compound, space group, case, functional, remark, result
ordered Cr2Al0.5Ga0.5, "P4/nmm, tetragonal", 2 + 2 superlattice, r²SCAN, -, theoretical density 6.858 g/cm³; mean nearest-neighbour distance 2.444 Å; a-axis length 2.939 Å; c-axis lattice parameter 17.09 Å; average distance between Al and its 14 nearest neighbours 2.722 Å; average distance between Ga and its 14 nearest neighbours 2.706 Å
Co3Ni4H3, "R-3m, rhombohedral", -, r²SCAN, -, theoretical density 8.54 g/cm³; signed distance to the hull of all other phases (positive above) 88 meV per atom; cohesive energy 3.91 eV per atom; total DOS at the Fermi energy 0.63 per eV per atom
amorphous Hf66Ta28Ti6 oxide, -, -, r2SCAN+rVV10, a learned potential made the glass, density (d) 8.533 g/cm³; modulus of elasticity in tension 136.206 GPa; average coordination number of the cations 6.162; average bond length d_avg 2.064 Å; E_form -3.484 eV per atom
NbPTe3Se, "P4/nmm, tetragonal", -, r2SCAN+rVV10, -, theoretical density 6.39 g/cm³; signed distance to the hull of all other phases (positive above) 210 meV per atom; cohesive energy 3.66 eV per atom; total DOS at the Fermi energy 0.69 per eV per atom
MgBe8C3N2, P-3m1, -, r²SCAN, -, theoretical density 2.70 g/cm³; signed distance to the hull of all other phases (positive above) 11 meV per atom; cohesive energy 5.22 eV per atom
SrGa5, "I4/mmm, tetragonal", -, r²SCAN, -, theoretical density 5.75 g/cm³
Si0.88B0.12Ox glass, -, -, r2SCAN+rVV10, a learned potential made the glass, density (d) 2.106 g/cm³; modulus of elasticity in tension 58.6 GPa; average coordination number of the cations 3.88; average bond length d_avg 1.598 Å; E_form -2.91 eV per atom
Ag3Au3Sn10P12, "R3m, rhombohedral", -, r2SCAN+rVV10, -, theoretical density 6.47 g/cm³; signed distance to the hull of all other phases (positive above) 42 meV per atom; cohesive energy 3.55 eV per atom
amorphous Fe43Co32B25, -, -, r²SCAN, a learned potential made the glass, density (d) 7.660 g/cm³; average CN 12.155; average bond length d_avg 2.424 Å; E_form -0.020 eV per atom
silicon calcium oxynitride glass (Si0.86Ca0.14O1.24N0.413), -, -, r2SCAN+rVV10, a learned potential made the glass, density (d) 2.543 g/cm³; modulus of elasticity in tension 92.1 GPa; average coordination number of the cations 4.26; average bond length d_avg 1.817 Å; E_form -2.47 eV per atom
Ni3InP5, "P2_12_12_1, orthorhombic", -, r2SCAN+rVV10, -, theoretical density 5.71 g/cm³; signed distance to the hull of all other phases (positive above) 162 meV per atom; cohesive energy 4.19 eV per atom; total DOS at the Fermi energy 0.29 per eV per atom
Ba2TmNbO6, "Fm-3m, cubic", -, r²SCAN, -, theoretical density 7.09 g/cm³; signed distance to the hull of all other phases (positive above) -82 meV per atom